When the (211) surface of Ca2InGa [Fm-3m] is calculated with GGA-PBEsol, the surface energy σ is 0.83 J/m2. We ran DFT-LDA on tetragonal In₂Al₂AsBi₃ [P-4m2, #115] (remark: without LO-TO splitting) and found that its highest phonon wavenumber at q = 0 (without LO–TO splitting) is 300 cm-1. We ran r2SCAN with HSE06 band edges on scandium-site iron in rhombohedral potassium scandium oxide KScO₂ [R-3m, #166] (at the allowed chemical potentials that minimize its formation energy) and found that its ΔEf(q = +2) with the Fermi energy at the VBM is -1.73 eV, its ΔEf(q = 0) with the Fermi energy at the VBM is 0.95 eV, its ΔEf(q = -1) with the Fermi energy at the VBM is 4.47 eV, its ΔEf(q = -2) with the Fermi energy at the VBM is 9.74 eV and its ΔEf(q = -3) with the Fermi energy at the VBM is 15.98 eV. We ran r2SCAN meta-GGA on monoclinic Rh-Pd-Cu compound Rh₆PdCu [C2/m, #12] (ε_biax = +1.5% in the (001) plane) and found that its cell volume per atom is 13.9 Å³ per atom. We ran r2SCAN+U on monoclinic Tl₂PuO₂Cl₄ [C2/m, #12] and found that its EFG Vzz (Cl) is -5.88 ×10²¹ V/m², its EFG asymmetry (Cl) is 0.66, its absolute value of the nuclear quadrupole coupling constant of chlorine is 11.6 MHz and its position of the highest-frequency peak in the chlorine NQR spectrum is 6.20 MHz. We ran r2SCAN meta-GGA on cubic Sr-Mg-Cd compound Sr₆Mg₂₃Cd [Fm-3m, #225] and found that its ΔEf is -0.08 eV per atom. When Co3In2O8 [C2/m] is calculated with r2SCAN meta-GGA, the cell volume per atom is 10.4 Å³ per atom. We ran AM05 on LiTcF6 [Fm-3m] and found that its lowest ω_opt(Γ) (< 0 if imaginary) is -49.77 cm-1. We ran r2SCAN+rVV10 on Sr2YGeSe5 [Cmc21] and found that its EFG Vzz (Y) is 3.43 ×10²¹ V/m², its EFG asymmetry (Y) is 0.74, its EFG Vzz (Ge) is -8.17 ×10²¹ V/m², its EFG asymmetry (Ge) is 0.82, its absolute value of the nuclear quadrupole coupling constant of germanium is 38.7 MHz and its position of the highest-frequency peak in the germanium NQR spectrum is 6.09 MHz. When Ca6O5F [C2/m] is calculated with r2SCAN meta-GGA, the spectral reflectance R(λ) at 450 nm is 3 %, the spectral reflectance R(λ) at 550 nm is 0.0 %, the spectral reflectance R(λ) at 633 nm is 5 % and the spectral reflectance R(λ) at 650 nm is 10 %. We ran r2SCAN meta-GGA on tetragonal calcium zinc bismuth nitride Ca₂ZnBiN [P4/mmm, #123] (for T = 600 K) (remark: metallic, and in good metals electrons carry most of the heat; the lattice part leaves out scattering by electrons, so may be too high) and found that its lattice thermal conductivity κL of an individual 100 nm crystallite along the a axis is 1.5 W/(m K), its κL ∥ b (within one 100 nm grain) is 1.5 W/(m K) and its c-axis lattice thermal conductivity of a single 100 nm grain is 1.8 W/(m K). We ran r2SCAN+rVV10 on rhombohedral LaHIBr [R3m, #160] and found that its layer thickness between outermost atomic planes is 4.13 angstrom, its monolayer strain on release from the crystal is 0.0 %, its layer-to-layer distance in the crystal is 7.39 angstrom and its distance of closest approach between atoms of different layers is 4.06 angstrom.